DFT results

We ran r2SCAN+U on Ba3Mn2O9Sc [P63/mmc] and found that its field gradient Vzz (Sc) is 0.81 ×10²¹ V/m² and its field gradient's asymmetry (Sc) is 0.00.